r²SCAN predicts that Al1 Pd6 Zr1 (P4/mmm) has an elastic constant (C11) of 247 GPa, an elastic constant (C12) of 156 GPa, an elastic constant (C13) of 150 GPa, an elastic constant (C33) of 245 GPa, an elastic constant (C44) of 102 GPa and an elastic constant (C66) of 93.1 GPa.
PBEsol predicts that C5 Hf4 V1 (I4/mmm) (remark: without LO-TO splitting) has a top optical phonon of 771 cm-1.
r2SCAN+rVV10 with HSE06 band edges gives Nb2O5(111) [C2/c] on TeO3(01-12) [R-3c] a valence offset (film less substrate) of 0.889 eV and a conduction offset (film less substrate) of 1.85 eV.
r²SCAN predicts that Dy1 Fe5 P3 (Pnma) has a net moment without 4f moments of 0.00 μB per formula unit.
r²SCAN gives Cs3Li2GaMo4O16 (I-42d) a shear modulus of 15.0 GPa, a Young's modulus of 37.0 GPa, a Poisson ratio of 0.23, a density of 4.11 g/cm³, a hydrostatic bulk modulus of 23.1 GPa and a universal anisotropy index of 0.18.
HSE06 gives Be2ReO(OH)N2 (Pmn21) a theoretical band gap of 1.77 eV.
r2SCAN+rVV10 shifted to the HSE06 gap gives Zn2TcBr8 (C2/m) a theoretical onset above band gap of 0.16 eV, an onset of direct absorption at 10 per μm of 2.36 eV, a direct absorption at 589 nm of 0.32 per μm and an efficiency of an ideal solar cell 0.5 μm thick by direct absorption of 18.3 %.
r2SCAN+rVV10 gives Ba5 Sr1 Te6 (C2/m) a nearest neighbours (Sr–Te) of 3.41 Å and a nearest neighbours (Ba–Te) of 3.48 Å.
r2SCAN+U+rVV10 gives Tl2SrCrCl6 (P-1) a net moment of 0.40 μB/atom.
r2SCAN+rVV10 gives C6H12PON3 (R3m) an energy above hull of 225 meV/atom, a cohesive energy of 4.32 eV/atom and a density of 1.63 g/cm³.
r2SCAN+rVV10 shifted to the HSE06 gap gives As1 Cl6 Cs1 Mg1 (P312) a refractive index at long wavelengths of 1.83, an electronic permittivity of 3.36, a refractive index at 589 nm of 1.89, a birefringence at long wavelengths of 0.016, a birefringence at 589 nm of 0.021 and a Abbe number of 19.
r²SCAN predicts that LaSi on Si(001), with segregated Ba has an interface energy of 0.44 J/m².
PBEsol predicts that Ru3RhSn8 (P422) (+1% biaxial strain in the (100) plane) has a density of states within about 0.4 eV of the Fermi level of 0.574 states/eV per atom, an energy relative to the unstrained cell of 2.981 meV/atom and a mean in-plane stress, positive in tension of 2.392 GPa.
r²SCAN predicts that NaAc2TaO6 (P21/c) has an electrons per atom (filled shells, O 2p) of 4.9 and a band centre from the valence band top (filled shells, O 2p) of -1.58 eV.
r²SCAN predicts that the (211) surface of B2 FeRh (Pm-3m) has a surface energy of 2.34 J/m2.
r2SCAN+U+rVV10 gives Ag1 Br6 Na2 Ni1 (P1) an electron mass (at 7° from c) of 0.71 m_e, an electron mass (at 7° from a) of 1.2 m_e and an electron mass (normal to the ac plane) of 39 m_e.
r²SCAN predicts that Ca2 Ge4 Nb1 Pt3 (P-4m2) has a theoretical band gap of 0.00 eV.
r²SCAN predicts that Ca1 Co1 Te4 Zn2 (P3m1) has a largest atomic moment of 2.05 μB and a size of the spin polarisation at Fermi level of 19 %.
r2SCAN+U gives O2 V1 (C2/m) a nearest neighbours (V–O) of 1.74 Å.
r2SCAN+rVV10 with HSE06 band edges predicts that a vertical SnSe2/WSeS heterostructure of monolayers (remark: this method failed a lab check: barrier for holes) has a hole barrier from the lower sheet into the upper of 0.597 eV.
r²SCAN gives Al2 Sc2 Zn1 (P4/mbm) an absorption of a small sphere in water (400 to 700 nm) of 16 μm²/μm³ and an absorption of a small sphere in water (700 to 1350 nm) of 5.2 μm²/μm³.
r2SCAN with HSE06 band edges gives Tm on Rb's site in RbTmO2 (R-3m) (in the growth that favours it most) (remark: further charges may be stable) a formation energy with Fermi level in mid gap of 1.52 eV.
r2SCAN+rVV10 gives C32H30Mn2N2O10 (P-1) an energy above hull of 156 meV/atom, a cohesive energy of 5.12 eV/atom and a density of 1.67 g/cm³.
r²SCAN predicts that Ba1 Ca1 F8 Hg2 (I-4m2) has a quadrupole coupling size (Ca) of 0.805 MHz, a highest NQR line (Ca) of 0.172 MHz, a field gradient Vzz (F) of -4.52 ×10²¹ V/m² and a field gradient's asymmetry (F) of 0.68.